DFT results

Task: estimate the r²SCAN+U result for CuMoSbO6 (P42nm) (remark: has imaginary modes).
Answer: softest phonon mode frequency (negative if unstable) -34 cm⁻¹ and maximum phonon frequency 820 cm⁻¹

Q: What does r2SCAN give for AgGaCr2O8 (P-3) (remark: has imaginary modes)?
A: The softest phonon mode frequency (negative if unstable) is -89 cm⁻¹, the maximum phonon frequency is 1042 cm⁻¹ and the highest zone-centre LO frequency is 1041 cm⁻¹.

Task: estimate the r2SCAN result for BaWO4 (P21/m) (remark: has imaginary modes).
Answer: softest phonon mode frequency (negative if unstable) -63 cm⁻¹ and maximum phonon frequency 931 cm⁻¹

Task: estimate the r2SCAN result for AgRhS2 (R3m) (remark: has imaginary modes).
Answer: softest phonon mode frequency (negative if unstable) -27 cm⁻¹ and maximum phonon frequency 384 cm⁻¹